Calculated properties

| crystal | symmetry | functional | imaginary part of the dielectric constant due to interband transitions at 3 eV | imaginary part of the dielectric constant due to interband transitions at 5 eV |
|---|---|---|---|---|
| B1 La1 Ru2 Sn2 | #123 | DFT-r2SCAN | 15 | 11 |
| NiIrSi2 | Pmm2 | DFT-r2SCAN | 18 | 13 |